At the r²SCAN+SOC level, conduction-band electrons in B4HfIr3 in P63/m (remark: The undoped crystal's own electrons and holes change the coefficient by 10 μV/K or more up to 10²¹ per cm³ at 300 K, up to 10²¹ at 600 K and up to 10²¹ at 900 K, and the second set's often at heavier doping and lower temperature too. Those values, of which some even have their sign reversed, hang on the overlap, and on giving electrons and holes the same relaxation time. r2SCAN can close a real gap. HSE06 gives these bands no gap) shows a Seebeck coefficient at 600 K (doping 1e+18 per cm³) of 2 μV/K, a Seebeck coefficient at 600 K (doping 1e+19 per cm³) of 2 μV/K, a Seebeck coefficient at 600 K (doping 1e+20 per cm³) of 2 μV/K and a Seebeck coefficient at 600 K (doping 1e+21 per cm³) of 11 μV/K.
At the DFT-r2SCAN level, Cs2BaNb2O7 in C2/m shows a computed band gap of 2.46 eV.